With r2SCAN+rVV10, we obtain for melt-quenched amorphous Ti0.39Al0.37Hf0.24O1.81 (remark: a learned potential made the glass; this method failed its lab check; its conductivities tend to be low) a κAF(300 K) of 1.01 W m⁻¹ K⁻¹ and a thermal diffusivity D at room temperature of 0.398 mm²/s. Calculations on amorphous Sb25As23Ge12Se40 with r2SCAN+rVV10 (remark: a learned potential made the glass; this method failed its lab check; its conductivities tend to be low) yield a κAF(300 K) of 0.150 W m⁻¹ K⁻¹ and a thermal diffusivity D at room temperature of 0.111 mm²/s. With r2SCAN+rVV10, we obtain for melt-quenched amorphous Ta0.65Ga0.35O2.15 (remark: a learned potential made the glass; this method failed its lab check; its conductivities tend to be low) a κAF(300 K) of 0.637 W m⁻¹ K⁻¹ and a thermal diffusivity D at room temperature of 0.296 mm²/s. With r2SCAN+rVV10, we obtain for amorphous Sn41Zn39Ga20 oxide (remark: a learned potential made the glass; this method failed its lab check; its conductivities tend to be low) a κAF(300 K) of 0.810 W m⁻¹ K⁻¹ and a thermal diffusivity D at room temperature of 0.313 mm²/s. Calculations on amorphous Hf33La30Al29Si8 oxide with r2SCAN+rVV10 (remark: a learned potential made the glass; this method failed its lab check; its conductivities tend to be low) yield a κAF(300 K) of 0.743 W m⁻¹ K⁻¹ and a thermal diffusivity D at room temperature of 0.329 mm²/s. Calculations on melt-quenched amorphous Si-N (41 at.% N, balance Si, density 2.867 g/cm³) with r2SCAN+rVV10 (remark: a learned potential made the glass; this method failed its lab check; its conductivities tend to be low) yield a κAF(300 K) of 1.06 W m⁻¹ K⁻¹ and a thermal diffusivity D at room temperature of 0.522 mm²/s. Calculations on melt-quenched amorphous Se0.58Si0.27Sb0.08As0.07 with r2SCAN+rVV10 (remark: a learned potential made the glass; this method failed its lab check; its conductivities tend to be low) yield a κAF(300 K) of 0.150 W m⁻¹ K⁻¹ and a thermal diffusivity D at room temperature of 0.122 mm²/s. With r2SCAN+rVV10, we obtain for melt-quenched amorphous Zr0.47Hf0.29Y0.19Ti0.05O1.91 (remark: a learned potential made the glass; this method failed its lab check; its conductivities tend to be low) a κAF(300 K) of 0.947 W m⁻¹ K⁻¹ and a thermal diffusivity D at room temperature of 0.373 mm²/s. With r2SCAN+rVV10, we obtain for melt-quenched amorphous Sb0.57Te0.18Se0.14In0.11 (remark: a learned potential made the glass; this method failed its lab check; its conductivities tend to be low) a κAF(300 K) of 0.185 W m⁻¹ K⁻¹ and a thermal diffusivity D at room temperature of 0.145 mm²/s. With r2SCAN+rVV10, we obtain for melt-quenched amorphous Si-C-N (27 at.% C and 13 at.% N, balance Si, density 2.200 g/cm³) (remark: a learned potential made the glass; this method failed its lab check; its conductivities tend to be low) a κAF(300 K) of 0.757 W m⁻¹ K⁻¹ and a thermal diffusivity D at room temperature of 0.455 mm²/s. Calculations on melt-quenched amorphous calcium silicon aluminum oxynitride (Ca0.4Si0.38Al0.22O0.857N0.422) with r2SCAN+rVV10 (remark: a learned potential made the glass; this method failed its lab check; its conductivities tend to be low) yield a κAF(300 K) of 0.933 W m⁻¹ K⁻¹ and a thermal diffusivity D at room temperature of 0.440 mm²/s. With r2SCAN+rVV10, we obtain for melt-quenched amorphous zirconium hafnium oxide (Hf/(Zr+Hf) = 0.41) (remark: a learned potential made the glass; this method failed its lab check; its conductivities tend to be low) a κAF(300 K) of 0.945 W m⁻¹ K⁻¹ and a thermal diffusivity D at room temperature of 0.371 mm²/s. Calculations on melt-quenched amorphous Si0.56Ge0.24Al0.2O1.9 with r2SCAN+rVV10 (remark: a learned potential made the glass; this method failed its lab check; its conductivities tend to be low) yield a κAF(300 K) of 0.726 W m⁻¹ K⁻¹ and a thermal diffusivity D at room temperature of 0.409 mm²/s.